Calculated properties

| Crystal | Space group | Functional | Result |
|---|---|---|---|
| RhCo₂FeN | P4/mmm | HSE | computed band gap 0.00 eV |
| HgSn₂MgSe₄ | P2/m | r²SCAN | lattice constant a 7.096 Å; lattice constant b 4.098 Å; lattice constant c 7.273 Å; density 6.523 g/cm³; mean distance to the nearest neighbour 2.855 Å |